Simulation summary

crystal  symmetry  functional  result
MgZnGeO4  Cm  SevenNet-0+D3(BJ) (machine-learned potential)  volume of the unit cell (Z = 4) 336.8 Å³
ZrGa2Si  P4/mmm  PET-MAD-S 1.6 (machine-learned potential)  volume of the conventional unit cell 67.03 Å³; number of formula units Z 1
Rb2In2H3 (rubidium indium hydride)  C2/m  r2SCAN  conventional cell volume 719.3 Å³; number of atoms in the cell 28
CdScAu2Si2  P-6m2  LDA  conventional cell volume 103.4 Å³; number of atoms in the cell 6; volume per atom 17.23 Å³
Mo3Bi  P4/nmm  r²SCAN+rVV10  cell volume 1416 Å³; number of atoms in the cell 72
CsCu3Se2 (cesium copper selenide)  P-3m1  r²SCAN+rVV10  unit cell volume (Z = 1) 171.2 Å³; volume per atom 28.54 Å³
TaW3C2N2  Pmm2  PBEsol  unit cell volume (8 atoms) 82.67 Å³
wurtzite MgTe  -  B3LYP  volume of the unit cell 139.2 Å³; number of atoms in the cell 4
PdRu3  Pm-3m  r²SCAN+rVV10  unit cell volume (4 atoms) 54.72 Å³
rock-salt TbN  -  MS2  volume of the conventional unit cell 117.4 Å³; number of formula units Z 4
SnS2 (tin sulfide)  I4/mmm  rVV10  conventional cell volume 260.6 Å³; number of atoms in the cell 12
LiNbRhGa intermetallic  F-43m  PBEsol  cell volume V 222.9 Å³; number of atoms in the cell 16; volume per atom 13.93 Å³
Ba2IBrF2  P4/nmm  r2SCAN  unit cell volume 331.0 Å³; number of atoms in the cell 12
Th2Zn17 intermetallic  R-3m  r2SCAN  volume of the unit cell (hexagonal axes, Z = 3) 909.1 Å³; volume per atom 15.95 Å³
TiCl4  I-42m  r²SCAN+D3(BJ)  volume of the conventional unit cell 294.2 Å³; number of atoms in the cell 10
Ba2Ag2Te2Se  C2/m  vdW-DF-cx  volume of the unit cell (14 atoms) 452.7 Å³